1. CdMn2ZnSe4 (space group Pm): MACE-MPA-0 (machine-learned potential) (remark: not the ground state) unit cell volume 212.2 Å³, number of atoms in the cell 8
2. CuSbTe2 (space group Pnma): r2SCAN unit cell volume (16 atoms) 469.6 Å³
3. double perovskite Ba2NiO6W: r2SCAN unit cell volume (Z = 4) 525.6 Å³
4. Mo4Se4Te6Ti (space group P3m1): vdW-DF-cx unit cell volume (15 atoms) 349.6 Å³, volume per atom 23.30 Å³
5. B4Nb3 (space group Immm): r²SCAN-L unit cell volume (14 atoms) 146.6 Å³, volume per atom 10.47 Å³
6. Ca2CuO3 (space group Immm): HSE06 unit cell volume 149.7 Å³, number of atoms in the cell 12
7. AsKOs (space group P4/nmm): r²SCAN+rVV10 unit cell volume (6 atoms) 173.0 Å³
8. Mo6Pt7 (space group R-3m): r2SCAN unit cell volume (hexagonal axes, 39 atoms) 615.7 Å³
9. HfNa2Te3 (space group R-3): r²SCAN+rVV10 unit cell volume (hexagonal axes) 1052 Å³, number of formula units Z 6
10. AsGa3S3 (space group Cm): r²SCAN+rVV10 unit cell volume 615.4 Å³, number of formula units Z 4
11. Al4Ni3Pt (space group Pmmm): N12 unit cell volume 98.70 Å³, number of atoms in the cell 8
12. Li3S8Tm3Zr (space group R-3m): r2SCAN unit cell volume (hexagonal axes) 934.2 Å³, number of formula units Z 3
13. CuCd2InS4 (space group Fmm2): r2SCAN unit cell volume (32 atoms) 744.7 Å³, volume per atom 23.27 Å³
14. Li4TmY3Se8 (space group R-3m): r2SCAN unit cell volume (hexagonal axes) 1104 Å³, number of formula units Z 3, volume per atom 23.01 Å³
15. BaMn6O12Sr2 (space group P3): PBE+U unit cell volume 257.0 Å³, number of formula units Z 1
16. Cs2F6Hf (space group P-3m1): PBEsol unit cell volume (9 atoms) 173.5 Å³
17. Bi2O6Sr (space group P-31m): PBEsol unit cell volume 143.6 Å³, number of atoms in the cell 9, volume per atom 15.95 Å³
18. Sc5PdGe4 (space group P4/mmm): r2SCAN unit cell volume 185.7 Å³, number of atoms in the cell 10
19. MgRhRuZr (space group F-43m): r2SCAN unit cell volume 256.8 Å³, number of atoms in the cell 16
20. HMgN (space group Ama2): PBEsol unit cell volume 114.1 Å³, number of atoms in the cell 12, volume per atom 9.512 Å³
21. Ca3NbO9Sn2 (space group P-3m1): AM05 unit cell volume (15 atoms) 206.5 Å³
22. InScO2 (space group Ima2): PBEsol unit cell volume (16 atoms) 262.8 Å³
23. Zn2SSe (space group P-4m2): PBE unit cell volume 87.87 Å³, number of formula units Z 1, volume per atom 21.97 Å³
24. Cs2FrNbO4 (space group I-42m): PBEsol unit cell volume (16 atoms) 407.3 Å³, volume per atom 25.46 Å³